Computed values

r2SCAN gives Cd2MnSe3 (P63mc) (remark: not the ground state) a cell volume V of 333.2 Å³ and a number of formula units Z of 2.

r2SCAN predicts that Al₄RuNiCo₂ (No. 25) has a unit cell volume (Z = 1) of 95.66 Å³.

r2SCAN predicts that D022 vanadium trialuminide has a unit cell volume of 115.5 Å³ and a number of atoms in the cell of 8.

PBE predicts that SnTi₂SrO₆ (No. 155) has a volume of the conventional unit cell (hexagonal axes, Z = 3) of 366.0 Å³.

r2SCAN+SOC predicts that In₃AlMg₂Y₆ (No. 107) has a unit-cell volume of 628.9 Å³ and a number of formula units Z of 2.

PBE+SOC predicts that rock-salt TlBr (Fm-3m) has a volume of the unit cell (Z = 4) of 308.4 Å³ and a volume per atom of 38.55 Å³.

PET-OMat-S (machine-learned potential) predicts that Ta₆C₅ (No. 12) has a unit cell volume (22 atoms) of 266.8 Å³.

r2SCAN+rVV10 gives Cu5InSe4 (P3m1) a cell volume V of 196.1 Å³, a number of formula units Z of 1 and a volume per atom of 19.61 Å³.

optPBE-vdW predicts that NiIrW₂ (No. 47) has a conventional cell volume (Z = 1) of 58.06 Å³.

r2SCAN predicts that ZrCo3B (Pm-3m) has a unit cell volume (5 atoms) of 57.65 Å³ and a volume per atom of 11.53 Å³.

PBEsol gives Sc₄S₃ (No. 65) a unit-cell volume (14 atoms) of 259.2 Å³ and a volume per atom of 18.51 Å³.

r2SCAN gives AlZnIr₂ (No. 221) a unit cell volume of 215.8 Å³, a number of atoms in the cell of 16 and a volume per atom of 13.49 Å³.

PBE predicts that Mo₄Ta₃ (No. 12) has a unit-cell volume (14 atoms) of 234.2 Å³.

r2SCAN gives Pb₂Ir (No. 140) a unit-cell volume of 268.6 Å³, a number of formula units Z of 4 and a volume per atom of 22.38 Å³.

r2SCAN gives CaSr₂Ba₃ (No. 65) a unit cell volume of 690.9 Å³ and a number of formula units Z of 2.

r2SCAN predicts that ZnSc2Se4 (Fd-3m) has a volume of the conventional unit cell of 1331 Å³, a number of atoms in the cell of 56 and a volume per atom of 23.76 Å³.

PBE gives MgCd2O3 (Cmc21) a unit cell volume of 366.5 Å³ and a number of formula units Z of 4.

r2SCAN+rVV10 gives HfMgK₂Se₄ (No. 10) a unit cell volume of 204.7 Å³ and a number of formula units Z of 1.

PBEsol gives Ni₃CoB₄ (No. 6) a volume of the unit cell (Z = 1) of 62.27 Å³ and a volume per atom of 7.784 Å³.

PET-MAD-S 1.6 (machine-learned potential) predicts that niobium tetratelluride (NbTe₄) (No. 124) has a conventional cell volume of 303.8 Å³ and a number of formula units Z of 2.

PBEsol predicts that CaBaSrNSb (No. 47) has a volume of the conventional unit cell (Z = 1) of 136.8 Å³.

SevenNet-l3i5 (machine-learned potential) predicts that lithium metagermanate (Li₂GeO₃) (No. 36) has a cell volume of 266.3 Å³ and a number of atoms in the cell of 24.

r2SCAN+D3 predicts that Ta₃SBr₇ (No. 8) has a unit cell volume (22 atoms) of 551.5 Å³ and a volume per atom of 25.07 Å³.

r2SCAN predicts that Sn₅Zn₃V₁₆ (No. 123) has a cell volume V of 371.5 Å³, a number of atoms in the cell of 24 and a volume per atom of 15.48 Å³.

PET-OMat-S+D3(BJ) (machine-learned potential) gives ZrNI (R-3m) a cell volume V (hexagonal axes, 18 atoms) of 372.3 Å³.

r2SCAN predicts that Cu₄Pt (No. 87) has a unit cell volume (Z = 2) of 123.3 Å³.

r2SCAN predicts that Au₆Ca₂Sr (No. 71) has a cell volume V of 426.4 Å³ and a number of atoms in the cell of 18.

PBEsol gives FeMnSc₂Si₂ (No. 115) a volume of the conventional unit cell of 91.23 Å³ and a number of atoms in the cell of 6.

r2SCAN+rVV10 predicts that Mn₃Ba₂Sb₂O₂ (No. 139) has a unit cell volume of 386.8 Å³, a number of formula units Z of 2 and a volume per atom of 21.49 Å³.

HSE06 predicts that PbCs₂ClI₄Br (No. 107) has a unit cell volume (18 atoms) of 811.0 Å³.

PET-OMAD-S (machine-learned potential) gives AlIn₃P₄ (No. 160) a volume of the conventional unit cell (hexagonal axes) of 578.4 Å³ and a number of atoms in the cell of 24.

PBEsol predicts that TaGeBi (No. 129) has a unit-cell volume (6 atoms) of 119.8 Å³ and a volume per atom of 19.96 Å³.